DFT results

At the r²SCAN+rVV10 level, PbMo₃Te₃ (Imma) shows a volume of the conventional unit cell (Z = 4) of 773.6 Å³ and a volume per atom of 27.63 Å³.
According to PBEsol, BaAlGaSe4 (Ama2) has a conventional cell volume of 785.0 Å³ and a number of formula units Z of 4.
According to SevenNet-l3i5 (machine-learned potential), FeZn5 (R32) (remark: not the ground state) has a volume of the conventional unit cell (hexagonal axes) of 252.3 Å³ and a number of formula units Z of 3.
According to PET-OMat-S (machine-learned potential), YAg₄In (F4̄3m) has a conventional cell volume of 493.9 Å³ and a number of formula units Z of 4.
According to HSE06, CsAuS₂O₈ (P1̄) has a conventional cell volume of 201.6 Å³ and a number of atoms in the cell of 12.
At the TM level, PtVGeSi (P4mm) shows a volume of the conventional unit cell of 56.64 Å³ and a number of formula units Z of 1.
According to PBEsol, CoNiSi (Amm2) has a cell volume V of 196.1 Å³ and a number of atoms in the cell of 18.
According to r2SCAN, BaPtAl₂ (R3̄m) has a conventional cell volume (hexagonal axes, 12 atoms) of 298.9 Å³.
According to r2SCAN, Cd₂SnSiAs₄ (I4̄2m) has a volume of the unit cell of 417.2 Å³, a number of formula units Z of 2 and a volume per atom of 26.07 Å³.
At the PET-OMat-S (machine-learned potential) level, AgCuGe₂ (P3̄m1) shows a cell volume of 72.72 Å³ and a number of atoms in the cell of 4.
At the r2SCAN level, Li8Mn4O11 (P1) shows a unit-cell volume (Z = 1) of 199.2 Å³ and a volume per atom of 8.660 Å³.
At the r²SCAN+U level, TaVO₅ (C2/c) shows a unit-cell volume (28 atoms) of 401.0 Å³.